First-principles data

formula	symmetry	method	result
BFeTa	P-62m	r2SCAN+DMFT at 600 K with a fixed double counting	percentage of magnetic-ion-derived states at the poorer edge of the DMFT gap E_g, reported as 0 if E_g is zero or set by a wide band 0.00 %; average long-lived magnetic moment of the Fe atoms from DMFT 0.39 Bohr magnetons
HfRuRhZn	Pmmm	DFT (r2SCAN)	reflectivity (450 nm) 48 %; reflectivity (550 nm) 51 %; reflectivity (633 nm) 43 %; reflectivity (650 nm) 42 %
CoF₆Ge₂	P-1	rev-vdW-DF2	ρ 3.784 g/cc; average nearest-neighbor distance 1.915 Å; unit-cell edge length a 4.973 Å; lattice constant b 5.002 Å; lattice parameter c 6.072 Å; average distance from the Co site to its 4 nearest neighbors 2.044 Å
Mn3Sn2S2	R-3m	DFT (r2SCAN)	density of states at the Fermi level with spin-orbit coupling 0.41 per eV per atom